First-principles data

Ba₂InO₃Br [P4/nmm] was studied in r²SCAN+D3(BJ), where its cell volume equals 278.8 Å³, its number of atoms in the cell equals 14 and its volume per atom equals 19.91 Å³.
Y₄O₄SeTe [C2/m] was studied in PBE+D3(BJ), where its cell volume (Z = 2) equals 359.7 Å³.